Computed values

[r2SCAN meta-GGA] hexagonal Al4Zn3 (P6/mmm): CIELAB lightness = 96, CIELAB a* = 0.00, colour coordinate b* = 0.00, CIELAB chroma = 0.00
[r²SCAN+rVV10] orthorhombic As3Ba2Cu2 (Cmcm): CIELAB lightness = 67, CIELAB a* = -1, colour coordinate b* = -3, CIELAB chroma = 3
[r2SCAN meta-GGA] Hf3Ga5 (Cmcm): CIELAB lightness = 76, CIELAB a* = 1, colour coordinate b* = -1, CIELAB chroma = 1
[r2SCAN meta-GGA] orthorhombic Pd5Ti (Cmmm): CIELAB lightness = 85, CIELAB a* = 0.00, colour coordinate b* = 1, CIELAB chroma = 1
[r2SCAN meta-GGA] Ca3Au2Ge4 (C2/m): CIELAB lightness = 72, CIELAB a* = 1, colour coordinate b* = 0.00, CIELAB chroma = 1
[r2SCAN meta-GGA] tetragonal Fe3Ir4 (I4/mmm): CIELAB lightness = 86, CIELAB a* = 0.00, colour coordinate b* = 2, CIELAB chroma = 2
[r2SCAN meta-GGA] orthorhombic Ag5In5Mg2 (Pmmm): CIELAB lightness = 91, CIELAB a* = -1, colour coordinate b* = 0.00, CIELAB chroma = 1
[r2SCAN meta-GGA] V2Fe2Au (P4/mbm): CIELAB lightness = 80, CIELAB a* = -1, colour coordinate b* = 1, CIELAB chroma = 1
[r2SCAN meta-GGA] hexagonal AlCu5 (P-62m): CIELAB lightness = 90, CIELAB a* = 1, colour coordinate b* = 14, CIELAB chroma = 14
[r²SCAN+rVV10] trigonal LiMn3S4Se2 (P-3m1): CIELAB lightness = 69, CIELAB a* = -2, colour coordinate b* = 4, CIELAB chroma = 5
[r2SCAN meta-GGA] orthorhombic AlCa3Zn (Cmcm): CIELAB lightness = 80, CIELAB a* = 6, colour coordinate b* = 7, CIELAB chroma = 9
[r2SCAN meta-GGA] orthorhombic B4Ta3 (Immm): CIELAB lightness = 77, CIELAB a* = 3, colour coordinate b* = 3, CIELAB chroma = 5
[r2SCAN meta-GGA] tetragonal InMgRh4Zn2 (P4/mmm): CIELAB lightness = 77, CIELAB a* = -1, colour coordinate b* = -1, CIELAB chroma = 1
[r2SCAN meta-GGA] tetragonal IrMgSc (I4mm): CIELAB lightness = 73, CIELAB a* = 3, colour coordinate b* = 1, CIELAB chroma = 3
[r2SCAN meta-GGA] Y3Mg3Pd2Au (P-62m): CIELAB lightness = 83, CIELAB a* = -3, colour coordinate b* = 10, CIELAB chroma = 11
[r2SCAN meta-GGA] tetragonal CoNiSc2 (P4/mmm): CIELAB lightness = 70, CIELAB a* = 0.00, colour coordinate b* = -4, CIELAB chroma = 4